{"compound": "Ni8In2As", "space_group": "P4/mmm", "method": "r2SCAN meta-GGA", "bare Drude plasma energy [eV]": 2.86, "lowest-energy plasmon [eV]": 14.66, "−Re(ε)/Im(ε) at a wavelength of 633 nm": 0.62, "solar energy absorption of an opaque layer [%]": 35, "luminous transmittance of a 10 nm thick film [%]": 29, "hyperbolic bandwidth [eV]": 0.00}